defect chalcopyrite CdAl2Se4 (space group I-4) | HSE06 | ε_inf: 5.51 | n: 2.35 | birefringence magnitude: 0.019 | sub-bandgap reflectance: 0.162 | optical polarizability: 25.6 Å³ per formula unit
ThMgHg (space group P-62m) | r²SCAN | ε2 at 3 eV excluding the intraband (Drude) term: 9.0 | ε2 at 5 eV excluding the intraband (Drude) term: 5.8